DFT results

[GGA-PBEsol] Sc3N2S [P-3m1]: square-wire resistivity ρ (w = 8 nm, T = 300 K) = 25.0 uOhm cm
[GGA-PBEsol] Au2SrSi2 [I4/mmm]: square-wire resistivity ρ (w = 8 nm, T = 300 K) = 25.6 uOhm cm
[GGA-PBEsol] AuCu3-type In3Th: square-wire resistivity ρ (w = 8 nm, T = 300 K) = 21.0 uOhm cm
[GGA-PBEsol] Nb2BAs [P6_3/mmc]: square-wire resistivity ρ (w = 8 nm, T = 300 K) = 26.7 uOhm cm
[GGA-PBEsol] BiLu2CaPo2 [P-3m1]: square-wire resistivity ρ (w = 8 nm, T = 300 K) = 53.5 uOhm cm
[GGA-PBEsol] Nb3N4 [Amm2]: square-wire resistivity ρ (w = 8 nm, T = 300 K) = 47.6 uOhm cm
[GGA-PBEsol] MoTiC2 [P6_3/mmc]: square-wire resistivity ρ (w = 8 nm, T = 300 K) = 90.3 uOhm cm
[GGA-PBEsol] InHgTi4C2 [P-6m2]: square-wire resistivity ρ (w = 8 nm, T = 300 K) = 16.9 uOhm cm
[GGA-PBEsol] Al3CuLa [I4mm]: square-wire resistivity ρ (w = 8 nm, T = 300 K) = 39.9 uOhm cm
[GGA-PBEsol] Au2YBaSi2 [P-3m1]: square-wire resistivity ρ (w = 8 nm, T = 300 K) = 72.2 uOhm cm
[GGA-PBEsol] ZrSi2-type titanium digermanide: square-wire resistivity ρ (w = 8 nm, T = 300 K) = 39.2 uOhm cm
[GGA-PBEsol] TlLi6Sb [R-3m]: square-wire resistivity ρ (w = 8 nm, T = 300 K) = 41.9 uOhm cm